Computed values

Zr3HfC2S2 (#156) / r²SCAN / volume of the unit cell: 122.8 Å³ / number of atoms in the cell: 8
Pb2SnZn6Sc6 (#12) / GGA-PBEsol / volume of the unit cell: 573.3 Å³ / number of formula units Z: 2